Simulation summary

GGA-PBEsol run on SrPb₂V₂O₈ (R3̄m, rhombohedral) finished: direction-averaged hole mass mh (harmonic mean) = 1.050 m₀
r2SCAN+U+rVV10 run on Li2CaMnI6 (R3) finished: zz component of the Ca electric-field-gradient tensor in its principal axis system = -0.019 ×10²¹ V/m², electric field gradient asymmetry η at the calcium nucleus = 0.00, modulus of the calcium nuclear quadrupole coupling e²Qq/h = 0.019 MHz, highest-frequency Ca NQR line = 0.004 MHz, zz component of the Mn electric-field-gradient tensor in its principal axis system = -0.008 ×10²¹ V/m², electric field gradient asymmetry η at the manganese nucleus = 0.00
r²SCAN run on BaTiTeO₆ (P312, trigonal), temp. 300 K finished: a-axis lattice thermal conductivity of a single 100 nm grain = 4.5 W/m·K, lattice thermal conductivity along the b axis within a single 100 nm grain = 4.5 W/m·K, phonon thermal conductivity in the c direction inside one 100 nm grain = 2.2 W/m·K
r²SCAN run on La₃Mg₃Pt₂In (P6̄2m, hexagonal) finished: partial DOS of La 5d states at EF per eV and La atom = 0.83, partial DOS of La 4f states at EF per eV and La atom = 0.11, partial DOS of Pt 5d states at EF per eV and Pt atom = 0.13, partial DOS of In 5s states at EF per eV and In atom = 0.011, partial DOS of In 5p states at EF per eV and In atom = 0.37
GGA-PBEsol run on Fe₂BP₃O₁₂ (P6₃/m, hexagonal) finished: enthalpy of formation = -2.02 eV per atom
HSE06 run on P₂O₅ (010) surface (Fdd2, orthorhombic), outermost layer a half layer of O, subsurface O and P, from the bulk band edges finished: surface electron affinity = 3.65 eV
r²SCAN run on Fe₁₄CoZn (Cmmm, orthorhombic) finished: zz component of the Co electric-field-gradient tensor in its principal axis system = 3.21 ×10²¹ V/m², electric field gradient asymmetry η at the cobalt nucleus = 0.22, modulus of the cobalt nuclear quadrupole coupling e²Qq/h = 32.6 MHz, highest-frequency Co NQR line = 6.94 MHz, zz component of the Zn electric-field-gradient tensor in its principal axis system = 1.11 ×10²¹ V/m², electric field gradient asymmetry η at the zinc nucleus = 0.35
r2SCAN+rVV10 run on SiSe (P42/ncm) finished: density = 3.34 g cm⁻³, E_hull (compound itself excluded from the hull) = 23 meV atom⁻¹, energy of cohesion = 4.11 eV per atom
r²SCAN run on VNi₂Zn (P4/mmm, tetragonal) finished: bulk modulus K = 195 GPa
r2SCAN with HSE06 band edges run on TeSO₄ (Ima2, orthorhombic), Vac_{O}, Wyckoff position 8c at (0.07, 0.64, 0.5) (remark: By its imaginary polar vibration the perfect crystal would distort at 0 K, and these numbers are for the undistorted form) finished: number of unpaired electrons in the +2 charge state = 0.00, number of unpaired electrons in the +1 charge state = 1, number of unpaired electrons in the 0 charge state = 0.00, number of unpaired electrons in the -1 charge state = 1, number of unpaired electrons in the -2 charge state = 0.00
r2SCAN+rVV10 shifted to the HSE06 gap run on C5H11CuNO7S (P21) finished: direct absorption edge (α = 1 μm⁻¹) = 3.49 eV, calculated absorption onset energy minus bandgap = 0.09 eV, direct absorption edge (α = 10 μm⁻¹) = 4.89 eV, direct absorption coefficient at 589 nm = 0.00 per μm, theoretical maximum power conversion efficiency of a 0.5 μm thick solar cell from direct absorption = 1.1 %
GGA-PBEsol run on SrTa2S6 (P-31m) finished: low-frequency dielectric constant = 69.3
r²SCAN run on HfTiB4 (P6/mmm) finished: density of states at the Fermi level with spin-orbit coupling = 0.11 per eV per atom, cohesive energy with SOC = 6.99 eV per atom
GGA-PBEsol run on Mg₂Zr₂Au₂AgZn (P4̄m2, tetragonal) finished: softest optical mode frequency at q = 0 (negative if unstable) = 43.58 cm^-1, phonon-limited basal-plane resistivity at 300 K = 20.02 uOhm cm, c-axis electron-phonon resistivity at 300 K = 22.47 uOhm cm, total EPC strength λ = 0.234, conduction-electron mean free path at 300 K = 10.60 nm
r²SCAN run on PdCu₄Au₅ (P4/mmm, tetragonal) finished: atomic volume = 14.8 Å³/atom
HSE06 run on KGaTe2 (C2/c) finished: calculated electronic band gap = 2.12 eV
r²SCAN run on YBi(AsO₄)₂ (101) surface (I4̄m2, tetragonal), outermost layer Bi, subsurface 2 O, from the bulk band edges finished: surface ionization energy = 6.01 eV
r2SCAN+rVV10 with HSE06 band edges run on Cd5TeSe4 (P3m1), Te vacancy, site 1a at 0 0 0.92 (remark: further charges may be stable) finished: (0/2+) level relative to the valence band maximum = 0.23 eV, (0/2+) level's depth below the conduction band minimum = 0.63 eV
r2SCAN+rVV10 with HSE06 band edges run on NdS₂(100) (P2₁/c) covered by PrPt₂(100) (Fd3̄m) (remark: this method failed a lab check: a barrier's change between two metals on one substrate; 4f levels left out) finished: electron Schottky barrier = -0.293 eV, hole Schottky barrier = 1.31 eV
r²SCAN run on FeIr₂Cu (R3̄m, rhombohedral) finished: enthalpy of formation = -0.03 eV per atom
r²SCAN run on SrNi₄As₃ (P4/mmm, tetragonal) finished: bare plasma frequency ωpl = 4.26 eV, √⟨v_F²⟩ = 4.22 ×10⁵ m/s, figure of merit ρ0λ = 11.8 ×10⁻¹⁶ Ω m², lowest free-carrier plasma energy = 1.86 eV, highest plasma frequency ωp in any direction = 5.05 eV, figure of merit ρλ along the optimal transport axis = 8.43 ×10⁻¹⁶ Ω m²
HSE06 run on SrTa₃Se₆ (P6₃/mcm, hexagonal) finished: calculated electronic band gap = 0.00 eV
r2SCAN+rVV10 shifted to the HSE06 gap run on InICl2 (C2/m) finished: static refractive index n(0) = 1.99, optical permittivity ε_opt = 3.97, refractive index n (λ = 589 nm) = 2.06, zero-frequency electronic birefringence Δn(0) = 0.145, Δn at 589 nm = 0.183, Abbe value = 19
r²SCAN run on SrCaNi₂In₄ (Amm2, orthorhombic) finished: interband contribution to ε2 at 0.5 eV = 47, interband contribution to ε2 at 0.75 eV = 38, interband contribution to ε2 at 1 eV = 31, interband contribution to ε2 at 1.25 eV = 20, interband contribution to ε2 at 1.5 eV = 17, interband contribution to ε2 at 2 eV = 17
r²SCAN run on Sc₆PtZn₅ (Cmmm, orthorhombic) (remark: metallic, and in good metals electrons carry most of the heat) finished: Pugh's ratio B/G = 1.79, speed of longitudinal sound waves = 5.15 km s⁻¹, transverse sound velocity = 2.91 km s⁻¹, mean sound speed = 3.24 km s⁻¹, Debye temperature θD = 366 K, glass limit of κ_lat = 0.88 W/m·K
r²SCAN run on γ-CuMoO₄ (P1̄, triclinic) finished: elastic constant C44 = 56.4 GPa, elastic constant C55 = 45.2 GPa, elastic constant C66 = 33.9 GPa, elastic constant C14 = 32.2 GPa, elastic constant C15 = 1.3 GPa, elastic constant C16 = -1.0 GPa
r2SCAN+rVV10 run on Nb₃Te₂Se₄ (P3m1, trigonal) finished: volume scaling exponent of the magnetic moment = 1.08, bulk modulus B = 30.6 GPa
optPBE-vdW run on AlB2-type NbB2 (P6/mmm) finished: atomic volume = 9.4 Å³/atom
r2SCAN + SOC run on TlMnRuO₆ (P312, trigonal) finished: O orbital magnetic moment (spin quantization axis along [0 0.12 1]) = 0.003 μB
r2SCAN + SOC run on Zn₂GeS₄ (I4̄2m, tetragonal), holes finished: Seebeck coefficient (1e+18 cm⁻³ doping, 900 K) = 820 μV K⁻¹, Seebeck coefficient (1e+19 cm⁻³ doping, 900 K) = 622 μV K⁻¹, Seebeck coefficient (1e+20 cm⁻³ doping, 900 K) = 424 μV K⁻¹, Seebeck coefficient (1e+21 cm⁻³ doping, 900 K) = 229 μV K⁻¹
r²SCAN run on Hf₃Cr₂Ga₆ (Pmmn, orthorhombic) finished: enthalpy of formation = -0.42 eV per atom
MS1 run on TaNbWMo (F4̄3m, cubic) finished: atomic volume = 16.5 Å³/atom